Simulation summary

GGA-PBEsol run on Ta2Ti3Si (P63/mmc) finished: unit cell volume = 190.8 Å³, number of formula units Z = 2, volume per atom = 15.90 Å³
PET-OMat-S (machine-learned potential) run on hexagonal zirconium ruthenium phosphide finished: unit cell volume = 138.1 Å³, number of atoms in the cell = 9
PET-OMAD-S (machine-learned potential) run on calcium carbide-I finished: unit cell volume = 92.50 Å³, number of formula units Z = 2
GGA-PBEsol run on Hf2N7Ti3V2 (R3m, rhombohedral) finished: unit cell volume (hexagonal axes, 42 atoms) = 405.7 Å³
r2SCAN+rVV10 run on K2S3Tl2 (C2/m, monoclinic) finished: unit cell volume (Z = 2) = 447.0 Å³
AM05 run on Li2O6TeW (P21/c, monoclinic) finished: unit cell volume = 491.6 Å³, number of formula units Z = 4
r2SCAN+U run on Cr2O8P2Zn (C2/c, monoclinic) finished: unit cell volume (Z = 8) = 1266 Å³
SevenNet-0 (machine-learned potential) run on Na2O7Te2 (Imma, orthorhombic) finished: unit cell volume (Z = 4) = 574.0 Å³
HSE06+D3(BJ) run on AsGeSe (C2/m, monoclinic) finished: unit cell volume = 277.7 Å³, number of formula units Z = 4
r²SCAN run on CNbV (P3m1, trigonal) finished: unit cell volume (3 atoms) = 37.49 Å³
r²SCAN run on B2CoFe5 (Pmmn, orthorhombic) finished: unit cell volume = 157.8 Å³, number of formula units Z = 2
GGA-PBEsol run on Pb2SeTe (R-3m) finished: unit cell volume (hexagonal axes) = 369.4 Å³, number of formula units Z = 3
RPBE run on m-lithium zirconate finished: unit cell volume = 258.0 Å³, number of formula units Z = 4, volume per atom = 10.75 Å³
r²SCAN run on AsCu2Ga4PSe4 (C222, orthorhombic) finished: unit cell volume = 521.3 Å³, number of formula units Z = 2
HSE run on O5SiW (C2/c, monoclinic) finished: unit cell volume (28 atoms) = 359.0 Å³
r²SCAN run on CoO12Te4Zn3 (P-1, triclinic) finished: unit cell volume = 243.6 Å³, number of atoms in the cell = 20